[r²SCAN+rVV10] hexagonal Bi2 Zn1 Zr6 (space group P-62m): cell volume = 202.6 Å³, number of formula units Z = 1, volume per atom = 22.51 Å³
[DFT (PBE)] rhombohedral In1 Na1 S2 (space group R-3m): volume of the unit cell (hexagonal axes, 12 atoms) = 260.8 Å³, volume per atom = 21.73 Å³
[DFT (r2SCAN)] D03 Cu3Al: cell volume (16 atoms) = 193.3 Å³
[r²SCAN+rVV10] monoclinic lutetium oxyhydroxide (LuO(OH)) (space group P2_1/m): volume of the unit cell (Z = 2) = 81.68 Å³
[r²SCAN+U+rVV10] rhombohedral Br6 Mn1 Nb1 (space group R-3): volume of the unit cell (hexagonal axes, Z = 3) = 656.4 Å³, volume per atom = 27.35 Å³
[DFT (r2SCAN)] trigonal S1 Se1 Zn2 (space group P3m1): cell volume V = 84.48 Å³, number of formula units Z = 1
[DFT (r2SCAN)] Na4Be4As3P (space group I4mm): cell volume = 404.4 Å³, number of formula units Z = 2
[hybrid DFT (HSE06)] NiPbH6 (space group R-3m): conventional cell volume (hexagonal axes) = 219.0 Å³, number of atoms in the cell = 24
[GFN1-xTB (tight binding)] monoclinic Al4 As5 Ga4 N2 P1 (space group Cm): cell volume V = 623.1 Å³, number of atoms in the cell = 32
[MACE-MPA-0 (machine-learned potential)] monoclinic La1 Nb2 O8 Y1 (space group C2): cell volume V = 325.9 Å³, number of atoms in the cell = 24
[DFT (r2SCAN)] orthorhombic Li1 O4 Rb4 Y1 (space group I222): cell volume V = 403.6 Å³, number of atoms in the cell = 20
[MACE-MPA-0 (machine-learned potential)] bcc iron (space group Im-3m): conventional cell volume (2 atoms) = 23.80 Å³
[hybrid DFT (HSE06)] tetragonal Ga1 Li1 Mg6 O8 (space group P4/mmm): conventional cell volume (Z = 1) = 146.7 Å³
[PET-MAD-S 1.6 (machine-learned potential)] rock-salt scandium mononitride: volume of the conventional unit cell = 89.86 Å³, number of atoms in the cell = 8, volume per atom = 11.23 Å³
[DFT (r2SCAN)] tetragonal Mn1 Rh1 Zn1 (space group P4/mmm): volume of the unit cell = 83.76 Å³, number of atoms in the cell = 6
[DFT (PBEsol)] B2 MgAg (space group Pm-3m): unit cell volume (Z = 1) = 35.38 Å³
[rev-vdW-DF2] hexagonal Cl1 K4 N1 (space group P-6m2): unit cell volume = 163.0 Å³, number of formula units Z = 1, volume per atom = 27.16 Å³
[DFT (r2SCAN)] tetragonal Ga2 Mn2 Sc1 (space group I4/mmm): unit-cell volume = 170.3 Å³, number of formula units Z = 2, volume per atom = 17.03 Å³
[SOGGA] Hf4CN2 (space group I-4m2): cell volume V (14 atoms) = 184.5 Å³
[DFT (r2SCAN)] tetragonal cuprous sulfide: volume of the conventional unit cell = 174.7 Å³, number of atoms in the cell = 12
[SevenNet-l3i5 (machine-learned potential)] tetragonal Ca3 Cu1 Sn2 (space group P4/mmm): unit cell volume = 159.0 Å³, number of atoms in the cell = 6
[DFT (PBEsol)] orthorhombic Al1 Ga1 Ru1 (space group Cmcm): volume of the unit cell = 164.8 Å³, number of formula units Z = 4, volume per atom = 13.73 Å³
[rigid-ion Morse (force field)] TiSiO4 (space group P321): unit-cell volume = 226.1 Å³, number of atoms in the cell = 12
[WC] InGa3P2As2 (space group R3m): cell volume V (hexagonal axes) = 556.0 Å³, number of formula units Z = 3
[DFT (r2SCAN)] tetragonal La1 Mg2 Sc1 (space group P4/mmm): volume of the unit cell (Z = 1) = 109.0 Å³
[r²SCAN+rVV10] triclinic C7H9LiO9S (space group P-1): unit cell volume (54 atoms) = 508.7 Å³, volume per atom = 9.420 Å³
[DFT (PBEsol)] MnSb2O6 (space group P-31m): unit-cell volume (9 atoms) = 108.7 Å³
[DFT (r2SCAN)] tetragonal Fe1 H2 V2 (space group I4/mmm): unit cell volume = 90.70 Å³, number of formula units Z = 2, volume per atom = 9.070 Å³
[hybrid DFT (HSE06)] orthorhombic O7 S1 Ti2 (space group Pna2_1): cell volume = 645.2 Å³, number of formula units Z = 4
[rev-vdW-DF2] Zr5Au3 (space group P4/mmm): cell volume V = 164.4 Å³, number of atoms in the cell = 8
[DFT (PBEsol)] monoclinic S1 Se1 Sn3 Te1 (space group C2) (remark: doubtful: it relaxed to a cell whose proportions differ from the given one's by over 8%): volume of the conventional unit cell (12 atoms) = 323.8 Å³
[MACE-MPA-0 (machine-learned potential)] hexagonal K1 O2 Sc1 (space group P6_3/mmc): unit-cell volume = 113.2 Å³, number of formula units Z = 2